1. beta-ZnP2 [P21/c], O on P's site, site 4e at 0.08 0.74 0.89: r²SCAN with HSE06 band edges free-to-bound emission linewidth at room temperature (hole capture in charge state -1) 0.32 eV
2. GaAl3P4 [P-43m], O_P: HSE06 free-to-bound emission linewidth at room temperature (hole capture in charge state 0) 0.42 eV
3. Ba2Al2O5 [Imma], Ti on Al's site, site 4a at 0 0 0: r²SCAN with HSE06 band edges (remark: The perfect crystal gains by a distortion that a defect or a carrier set off in another calculation, so it is probably unstable at 0 K, and these numbers are for the undistorted form; Its formation energy is below zero at every Fermi level, so either the crystal takes up this defect in bulk, or a competing phase that would limit it isn't listed) free-to-bound emission linewidth at room temperature (hole capture in charge state 0) 0.70 eV
4. cubic perovskite SrTiO3, Ni_Ti: r²SCAN with HSE06 band edges (remark: further charges may be stable; The perfect crystal gains by a distortion that a defect or a carrier set off in another calculation, so it is probably unstable at 0 K, and these numbers are for the undistorted form) 300 K emission peak width (FWHM) for capture of a CBM electron by the -1 charge state 0.70 eV